crystal & space group & system & theory & remark & result \\
\hline
Rb$_{3}$Pm$_{2}$AcTe$_{6}$ & No. 12 & - & r²SCAN+rVV10 & - & Pm–Te nearest-neighbor distance 3.18 Å; Ac–Te nearest-neighbor distance 3.31 Å; Rb–Te nearest-neighbor distance 3.57 Å \\
SrHfPt2 & Cmmm & - & HSE & - & cell volume per atom 21.6 Å^3/atom \\
Fe$_{3}$Zn$_{2}$ & No. 2 & - & r²SCAN & - & density of states at the Fermi level 0.43 per eV per atom \\
Nb$_{2}$MoO$_{8}$ & No. 1 & - & r²SCAN & has imaginary modes & maximum imaginary frequency in the phonon spectrum (given as negative) -62 cm⁻¹; maximum phonon frequency 1047 cm⁻¹; highest LO phonon frequency at Γ 994 cm⁻¹ \\
LaY$_{2}$In$_{3}$Te$_{6}$ & No. 12 & p-type carriers & r²SCAN with spin–orbit coupling & The undoped crystal's own electrons and holes change the coefficient by 10 μV/K or more up to 10¹⁸ per cm³ at 300 K, up to 10¹⁹ at 600 K and up to 10¹⁹ at 900 K, and the second set's often at heavier doping and lower temperature too. Those values hang on the gap, and on giving electrons and holes the same relaxation time. r2SCAN usually makes a gap too narrow. HSE06 gives these bands a gap of 0.28 eV & (PF/τ)_max (300 K) 1.7 ×10¹⁰ W/(m K² s); (PF/τ)_max (600 K) 4.4 ×10¹⁰ W/(m K² s); (PF/τ)_max (900 K) 7.7 ×10¹⁰ W/(m K² s) \\
YV$_{0.75}$P$_{0.25}$O$_{4}$ & No. 141 & random substitutional alloy & r²SCAN & - & cell volume per atom 13.0 Å^3/atom \\
alpha-potassium octahydrotriborate & - & - & HSE & - & computed E$_{gap}$ 7.36 eV \\
strontium aluminum niobate (Sr$_{2}$AlNbO$_{6}$) & No. 123 & - & GGA-PBEsol & doubtful & mean electronic dielectric constant ε$_{∞}$ 4.983; direction-averaged n(0) 2.232 \\
vertical germanium monohydride/tin diselenide heterostructure of monolayers & - & - & r²SCAN+rVV10 with HSE06 band edges & unreliable, as it has next to no gap & CBM of GeH relative to SnSe$_{2}$ 1.56 eV \\
TaPd$_{12}$In$_{3}$ & No. 65 & (110) facet & r²SCAN & - & E$_{vac}$ − E$_{F}$ 4.34 eV \\
C2/m MgMoO4(010) on Pna21 BeSiN2(010) & - & - & r²SCAN+rVV10 & - & work per unit area to separate the interface into two free surfaces 0.84 J m-2; shortest film–substrate distance 1.72 Å; interfacial dipole -0.66 eV \\
AgCu2AsSe4 & P-42m & - & DFT-LDA & - & cell volume per atom 19.2 Å^3/atom \\